Computed values

Within r2SCAN with HSE06 band edges, a substitutional Mg impurity at the Cu site (MgCu) in PdCuSbS<sub>3</sub> (P2<sub>1</sub>2<sub>1</sub>2<sub>1</sub>) (in the growth that favours it most) (remark: further charges may be stable) is found to have a formation energy with Fermi level at valence band top (charge +1) of -0.08 eV and a formation energy with Fermi level at valence band top (charge 0) of 1.25 eV.
A Zn antisite on the Sb site (ZnSb) in ZnBa<sub>2</sub>Sb<sub>2</sub> (Ibam) (in the growth that favours it most) was studied in r2SCAN+rVV10 with HSE06 band edges, where its formation energy with Fermi level at valence band top (charge +3) equals 1.45 eV, its formation energy with Fermi level at valence band top (charge +2) equals 1.24 eV, its formation energy with Fermi level at valence band top (charge +1) equals 1.36 eV, its formation energy with Fermi level at valence band top (charge 0) equals 1.82 eV, its formation energy with Fermi level at valence band top (charge -1) equals 2.44 eV and its formation energy with Fermi level at valence band top (charge -2) equals 3.44 eV.
A substitutional P impurity at the As site (P<sub>As</sub>) in RuVAs (F-43m) (in the growth that favours it most) was studied in r2SCAN with HSE06 band edges, where its formation energy with Fermi level at valence band top (charge 0) equals 0.58 eV.
Within r2SCAN+rVV10 with HSE06 band edges, interstitial H in Ga4Sb3As (I-42m) (in the growth that favours it most) is found to have a formation energy with Fermi level at valence band top (charge +1) of 1.61 eV, a formation energy with Fermi level at valence band top (charge 0) of 2.34 eV and a formation energy with Fermi level at valence band top (charge -1) of 2.51 eV.
Within r2SCAN with HSE06 band edges, Cu in an interstitial position (Cu<sub>i</sub>) in α-aluminium fluoride (R-3c) (in the growth that favours it most) is found to have a formation energy with Fermi level at valence band top (charge +3) of -5.41 eV, a formation energy with Fermi level at valence band top (charge +2) of -5.78 eV, a formation energy with Fermi level at valence band top (charge +1) of -2.95 eV, a formation energy with Fermi level at valence band top (charge 0) of 5.97 eV and a formation energy with Fermi level at valence band top (charge -1) of 15.20 eV.
Within r2SCAN with HSE06 band edges, the Al self-interstitial (Al<sub>i</sub>) in Al<sub>14</sub>Ca<sub>11</sub>O<sub>32</sub> (C2) (in the growth that favours it most) (remark: further charges may be stable) is found to have a formation energy with Fermi level at valence band top (charge +1) of -2.95 eV.
A Bi-site vacancy (VBi) in alpha-bismuth(III) selenide (in the growth that favours it most) was studied in r2SCAN+rVV10 with HSE06 band edges, where its formation energy with Fermi level at valence band top (charge +2) equals 1.12 eV, its formation energy with Fermi level at valence band top (charge +1) equals 0.93 eV, its formation energy with Fermi level at valence band top (charge -1) equals 1.93 eV and its formation energy with Fermi level at valence band top (charge -3) equals 2.33 eV.
Ag on Cd's site in AgCd2GaS4 (I-42m) (in the growth that favours it most) was studied in r2SCAN with HSE06 band edges, where its formation energy with Fermi level at valence band top (charge -1) equals 1.39 eV.